{"formula": "monoclinic WBaTeO5F2", "sg": "P2_1/c, No. 14", "case": "H in an interstitial position (H_{i}), under the most favorable growth conditions for the defect", "xc": "r2SCAN with HSE06 band edges", "defect formation enthalpy with the Fermi energy at midgap [eV]": 0.31}
{"formula": "orthorhombic In2SiO5", "sg": "Pnnm, No. 58", "xc": "r2SCAN", "mean vibrational wavenumber of the In sublattice [cm-1]": 175, "mean vibrational wavenumber of the Si sublattice [cm-1]": 569, "mean vibrational wavenumber of the O sublattice [cm-1]": 478}
{"formula": "rhombohedral In2AgMgSc4", "sg": "R-3m, No. 166", "xc": "r2SCAN", "formation energy from the elements [eV atom⁻¹]": -0.40}
{"formula": "BaCu6As2", "sg": "P4/mmm", "xc": "PBEsol", "density of states N(E) averaged over approximately EF ± 0.4 eV [states/eV per atom]": 0.313}
{"formula": "tetragonal ZnCdS2", "sg": "P-4m2, No. 115", "case": "(110) in-plane biaxial strain of -1.6%", "xc": "PBEsol", "length of lattice vector a [Å]": 3.943, "lattice parameter c [Å]": 11.14, "mass per unit volume [g/cm³]": 4.640, "mean nearest-neighbor separation [Å]": 2.395, "minimum first-shell coordination distance d_min of Cd [Å]": 2.497, "longest center-to-vertex distance in the Cd coordination polyhedron [Å]": 2.501}
{"formula": "Co4Ir5", "sg": "Immm", "case": "(011) surface, ending in CoIr2 over Co2Ir", "xc": "r2SCAN", "surface energy σ [J/m2]": 2.07}
{"formula": "rhombohedral Mg2BrCl3", "sg": "R-3m, No. 166", "case": "missing Mg atom (v_{Mg}), crystallographic site 3a located at 0, 0, 0", "xc": "r2SCAN+rVV10 with HSE06 band edges", "number of unpaired spins in charge state +1": 1, "number of unpaired spins in charge state 0": 0.00, "number of unpaired spins in charge state -1": 1, "number of unpaired spins in charge state -2": 0.00}
{"formula": "rhombohedral Cu3Pt4", "sg": "R-3m, No. 166", "xc": "r2SCAN", "mass per unit volume [g/cm³]": 16.61, "signed distance to the hull of all other phases (positive above) [meV atom⁻¹]": 14, "atomisation energy per atom [eV atom⁻¹]": 5.07, "density of states at the Fermi level [per eV per atom]": 0.66}
{"formula": "SrBiSe3", "sg": "C2/m", "xc": "r2SCAN+rVV10", "mean Bader atomic volume of strontium [Å3]": 21.8, "mean Bader atomic volume of bismuth [Å3]": 25.4, "mean Bader atomic volume of selenium [Å3]": 37.1}
{"formula": "Ba2OIF", "sg": "Cmme", "xc": "r2SCAN+rVV10", "CBM effective mass [m_0]": 0.60}
{"formula": "trigonal SnRbP", "sg": "P3m1, No. 156", "xc": "PBEsol", "Debye temperature derived from elastic moduli [K]": 211.5}
{"formula": "orthorhombic sodium selenate (Na2SeO4)", "sg": "Fddd, No. 70", "xc": "r2SCAN", "splitting of the top two valence bands [eV]": 0.06}